ScMgAl4 in F-43m
functional: r2SCAN
reflectivity at 450 nm: 60 %
reflectivity at 550 nm: 58 %
reflectivity at 633 nm: 68 %
reflectivity at 650 nm: 66 %

CrFe3 in Pm-3n, No. 223
functional: r2SCAN
reflectivity at 450 nm: 53 %
reflectivity at 550 nm: 60 %
reflectivity at 633 nm: 63 %
reflectivity at 650 nm: 64 %

Zr5Bi3P in P63/mcm, No. 193
functional: r2SCAN
reflectivity at 450 nm: 49 %
reflectivity at 550 nm: 53 %
reflectivity at 633 nm: 55 %
reflectivity at 650 nm: 55 %

CeRuAl in Pnma, No. 62
functional: r2SCAN
reflectivity at 450 nm: 59 %
reflectivity at 550 nm: 58 %
reflectivity at 633 nm: 58 %
reflectivity at 650 nm: 57 %